Calculated properties

Cmcm Fe3Al2Si4(001) on P63/mmc LaSeF(0001) by r2SCAN+rVV10 → minimum atom–atom distance between film and substrate 2.36 Å, interface dipole -0.58 eV
Rb$_{2}$HgAsI$_{6}$ [Fm-3m, cubic], (111) face by r2SCAN+rVV10 → E$_{vac}$ − E$_{VBM}$ 5.75 eV
KNaLiSb [R3m, rhombohedral] by PET-OMat-S (machine-learned potential) → elastic stiffness coefficient c$_{44}$ 4.97 GPa, Voigt-Reuss-Hill Poisson ratio ν$_{VRH}$ 0.213, longitudinal wave speed c$_{L}$ in a polycrystal 3.264 km/s, polycrystalline transverse sound velocity 1.970 km/s, Debye temperature from elastic wave velocities 201.2 K
Cs2RuClBr5 [I4mm] by r2SCAN meta-GGA → lowest zone-center optical phonon frequency (negative if imaginary) -35.96 cm-1
Ga$_{2}$Al$_{3}$PSb$_{4}$ [R3m, rhombohedral], applied [0001]–[11-20] shear of +1.5% by r2SCAN meta-GGA → calculated minimum direct band gap 0.399 eV
SrMg3SiN4 [I41/a], on the r2SCAN structure by PBE0 → calculated band gap E$_{g}$ 4.47 eV [lab value: band gap = 3.9 eV (approximate)]
Hf$_{2}$ZrPd$_{4}$Sb$_{4}$ [I-42m, tetragonal] by HSE06+SOC → S$_{undoped}$(600 K) with DOS scattering -171 μV K⁻¹, S$_{undoped}$(900 K) with DOS scattering -87 μV K⁻¹
Rb3BiO4 [R3c], wavelength: 295, thickness: 2000, diameter: 50, bias: 3, gap: HSE06, bands: semilocal by AMSET (on r2SCAN's bands) → electron drift mobility in the photodiode 7.3 cm2/V·s, mobility μ$_{p}$ of holes in the photodiode material 0.0 cm2/V·s
C$_{24}$H$_{20}$N$_{2}$O$_{12}$ [P-1, triclinic] by r2SCAN meta-GGA → r2SCAN-calculated gap in the absence of spin-orbit effects 2.84 eV
La$_{2}$Zr$_{2}$O$_{7}$ [C2/m, monoclinic], zirconium-site niobium by r2SCAN with HSE06 band edges → (−1/0) acceptor level above the valence band 5.20 eV
C$_{6}$H$_{13}$ClN$_{2}$ [Cmc2$_{1}$, orthorhombic] by HSE06+D3(BJ) (remark: doubtful) → m$_{h}$* (harmonic average over directions) 6.901 mₑ
K$_{2}$CuRhCl$_{6}$ [Fm-3m, cubic] by r2SCAN meta-GGA → convex hull distance ΔE$_{hull}$ 19 meV per atom, cohesive energy E$_{c}$ 3.26 eV atom⁻¹, ρ 3.36 g/cc
cubic Ge(111)/cubic ThO$_{2}$(111) junction by r2SCAN+rVV10 → separation work 0.639 J/m², minimum atom–atom distance between film and substrate 3.38 Å, interface dipole 0.00617 eV
Cu(110) contact to ZrSe$_{3}$ monolayer by r2SCAN+rVV10 (remark: the sheet didn't stay whole) → energy per unit area to separate the interface into unrelaxed slabs 1.657 J/m², vertical distance between the monolayer and the surface 2.112 Å, contact work function 4.464 eV, change in E$_{vac}$ after adding the 2D layer 0.505 eV
LaIn [P4/mmm] by r2SCAN meta-GGA → stiffness matrix element C$_{11}$ 61.0 GPa, stiffness matrix element C$_{12}$ 30.3 GPa, stiffness matrix element C$_{13}$ 50.8 GPa, stiffness matrix element C$_{33}$ 69.9 GPa, stiffness matrix element C$_{44}$ 37.7 GPa, stiffness matrix element C$_{66}$ 43.4 GPa
SrAl$_{2}$Sb$_{2}$O$_{7}$ [R32, rhombohedral] by r2SCAN shifted to the HSE06 gap → static refractive index n(0) 1.83, electronic dielectric constant 3.34, real refractive index (589 nm) 1.87, long-wavelength refractive-index anisotropy 0.102, birefringence Δn at 589 nm 0.121, Abbe number 26
Ca$_{2}$Ni$_{4}$InGe$_{3}$ [P-4m2, tetragonal] by r2SCAN meta-GGA → density of states at the Fermi level 0.57 per eV per atom
Cs3BaPb2Br9 [P-3m1] by r2SCAN+rVV10 → nearest-neighbour bond length d(Pb–Br) 2.93 Å, nearest-neighbour bond length d(Ba–Br) 3.13 Å, nearest-neighbour bond length d(Cs–Br) 3.81 Å
MgInAlF6 [P312] by r2SCAN meta-GGA → phonon free energy F$_{ph}$(50 K) 56 meV per atom, phonon free energy F$_{ph}$(100 K) 53 meV per atom, phonon free energy F$_{ph}$(200 K) 39 meV per atom, phonon free energy F$_{ph}$(298 K) 18 meV per atom, phonon free energy F$_{ph}$(600 K) -86 meV per atom, phonon free energy F$_{ph}$(1000 K) -281 meV per atom
Ba$_{2}$La$_{2}$Mn$_{4}$O$_{11}$ [Cmmm, orthorhombic], at T = 600 K by r2SCAN+U → lattice thermal conductivity along the a axis within a single 100 nm grain 1.9 W m⁻¹ K⁻¹, lattice thermal conductivity along the b axis within a single 100 nm grain 1.7 W m⁻¹ K⁻¹, phonon thermal conductivity in the c direction inside one 100 nm grain 2.4 W m⁻¹ K⁻¹
YCuSnTe2Se [Cmcm] by r2SCAN+rVV10 → electron occupation of the 4d subshell per yttrium atom 2.0, electron occupation of the 3d subshell per copper atom 9.8, occupied Cu 3d band centre relative to the VBM -2.17 eV, electron occupation of the 5s subshell per tin atom 1.9, occupied Sn 5s band centre relative to the VBM -6.20 eV, electron occupation of the 5p subshell per tin atom 1.7
ScPd$_{2}$ [Pnma, orthorhombic] by r2SCAN meta-GGA → B$_{0}$ 142 GPa
Bi4MgTe7 [P-3m1], at 300 K by r2SCAN+rVV10 → lattice thermal conductivity (k$_{L}$) 1.4 W m⁻¹ K⁻¹, isotope-pure lattice thermal conductivity (LTC) 1.4 W m⁻¹ K⁻¹, κ$_{L}$ at 100 nm grain size 1.0 W m⁻¹ K⁻¹, phonon thermal diffusivity D$_{ph}$ 1.1 mm²/s, C$_{V}$/V 1.21 MJ/(m³ K), heat-capacity-weighted mean anharmonic linewidth relative to frequency (%) 3.0
GaSb$_{3}$(PO$_{4}$)$_{6}$ [R3, rhombohedral] by r2SCAN shifted to the HSE06 gap → static refractive index n(0) 1.64, electronic dielectric constant 2.71, real refractive index (589 nm) 1.66, long-wavelength refractive-index anisotropy 0.001, birefringence Δn at 589 nm 0.002, Abbe number 56
NaMg$_{2}$AlSeS$_{3}$ [Cm, monoclinic], under biaxial strain of +2% in the (010) plane, other dimensions fixed by CAM-B3LYP → calculated band gap E$_{g}$ 6.71 eV
Y$_{2}$FeCo [R3m, rhombohedral] by r2SCAN+rVV10 → cell volume per atom 22.4 Å³ per atom
NdNiC$_{2}$ [Amm2, orthorhombic] by r2SCAN meta-GGA → C–C nearest-neighbor distance 1.36 Å, nearest-neighbour bond length d(Ni–C) 1.96 Å, nearest-neighbour bond length d(Nd–C) 2.75 Å
MnCoPt$_{6}$ [P4/mmm, tetragonal], neutral cobalt-on-platinum antisite defect (next to 4 Co and 8 Pt), supercell of 32 atoms by r2SCAN+rVV10 (remark: not the ground state) → D(E) averaged from about 0.4 eV below to about 0.4 eV above E$_{F}$ 0.705 states/eV per atom, spin polarization ratio near the Fermi energy -6.19 %, highest spin moment of any atom 4.171 Bohr magnetons
Ir$_{5}$ZnGa$_{4}$ [P4/mmm, tetragonal] by r2SCAN meta-GGA → modulus of rigidity 95.4 GPa, Young's modulus (Y) 253 GPa, Poisson's ratio σ 0.33, ρ 15.8 g/cc, bulk modulus 245 GPa, universal elastic anisotropy (A$_{U}$) 0.01
α-LaB$_{3}$O$_{6}$, lanthanum-site magnesium by r2SCAN with HSE06 band edges (remark: further charges may be stable) → (−1/0) acceptor level above the valence band 1.69 eV, (−1/0) acceptor level below the conduction band 5.70 eV
TlHoS2 [R-3m] by r2SCAN+rVV10 shifted to the HSE06 gap → ordinary index n$_{o}$ at 589 nm (E ⊥ c) 2.74, refractive index along the c axis at 589 nm 2.85
wolframite-type ScNbO4 [P2/c], interstitial O by HSE06 hybrid DFT → ZPL position for electron capture by a center of charge +1 3.95 eV, Franck–Condon relaxation energy on electron trapping by the +1 charge state 1.73 eV, emission maximum assuming radiative electron capture by a center of charge +1 2.22 eV, free-to-bound emission linewidth at 300 K (electron capture in charge state +1) 0.89 eV